Simulation summary

With DFT (LDA), we obtain for Ru4GeSi3 (R3) a volume of the unit cell (hexagonal axes) of 311.2 Å³ and a number of formula units Z of 3.

With r2SCAN+rVV10, we obtain for Sr2Pt10H (Cmmm) a unit cell volume (Z = 2) of 450.8 Å³.

With DFT-r2SCAN, we obtain for W3Te (Pm-3n) a cell volume (8 atoms) of 135.3 Å³.

With GAM, we obtain for SrGaSi (No. 187) a unit-cell volume of 73.37 Å³, a number of atoms in the cell of 3 and a volume per atom of 24.46 Å³.

Calculations on dimagnesium silicide (Mg2Si) (No. 62) with DFT-r2SCAN yield a unit cell volume (Z = 4) of 234.6 Å³.

Calculations on ordered Ta0.5Nb0.5SiP (No. 99) with DFT-r2SCAN yield a unit-cell volume of 90.78 Å³ and a number of atoms in the cell of 6.

With DFT-r2SCAN, we obtain for In3GaTe4 (I422) a volume of the unit cell (16 atoms) of 515.3 Å³ and a volume per atom of 32.21 Å³.

With PBE+D4, we obtain for B3N2P (No. 38) a cell volume V (24 atoms) of 262.2 Å³.

With DFT-r2SCAN, we obtain for NaSrScF6 (No. 149) a volume of the conventional unit cell (Z = 1) of 139.1 Å³ and a volume per atom of 15.46 Å³.

With DFT-r2SCAN, we obtain for FeGaO3 (P63/mmc) (remark: not the ground state) a cell volume (Z = 2) of 104.4 Å³ and a volume per atom of 10.44 Å³.

Calculations on Ce3Pt3InSn2 (Amm2) with DFT-r2SCAN yield a cell volume V (Z = 2) of 416.3 Å³ and a volume per atom of 23.13 Å³.

Calculations on BaYb3O4 (Pm-3m) with DFT-r2SCAN yield a unit cell volume (8 atoms) of 126.5 Å³.

Calculations on Mg3Au2Ga3 (Cmcm) with DFT-r2SCAN yield a unit cell volume of 599.0 Å³ and a number of atoms in the cell of 32.

With HSEsol, we obtain for BaPb2F6 (No. 189) a conventional cell volume of 143.1 Å³ and a number of atoms in the cell of 9.

Calculations on Rb2CuAuCl6 (No. 139) with PET-OMat-S (machine-learned potential) yield a cell volume (Z = 2) of 571.3 Å³ and a volume per atom of 28.57 Å³.

Calculations on antimonyl bromide (SbOBr) (No. 62) with r2SCAN+D4 yield a unit cell volume of 297.8 Å³ and a number of formula units Z of 4.

Calculations on Cu4Sn2SeSTe4 (Cm) with DFT-r2SCAN yield a volume of the conventional unit cell of 629.9 Å³ and a number of atoms in the cell of 24.

Calculations on Li2LaPb (No. 225) with PET-OMat-S (machine-learned potential) yield a conventional cell volume (16 atoms) of 362.8 Å³ and a volume per atom of 22.67 Å³.

Calculations on YInF6 (No. 148) with DFT-r2SCAN yield a volume of the unit cell (hexagonal axes) of 437.8 Å³ and a number of formula units Z of 3.

With DFT-PBEsol, we obtain for RbCuZnSe2 (No. 67) a unit cell volume (Z = 4) of 499.8 Å³.

With DFT-r2SCAN, we obtain for ordered Hf0.5Zr0.5RuTe (No. 115) a conventional cell volume of 123.7 Å³, a number of atoms in the cell of 6 and a volume per atom of 20.61 Å³.

Calculations on ordered CsMo3Te1.5S1.5 (No. 189) with r2SCAN+rVV10 yield a cell volume V (14 atoms) of 367.2 Å³ and a volume per atom of 26.23 Å³.

Calculations on K2LiHoCl6 (No. 14) with r2SCAN+rVV10 yield a conventional cell volume of 510.4 Å³ and a number of formula units Z of 2.

Calculations on K4Sr3Bi3Se10 (No. 12) with r2SCAN+rVV10 yield a conventional cell volume (40 atoms) of 1214 Å³.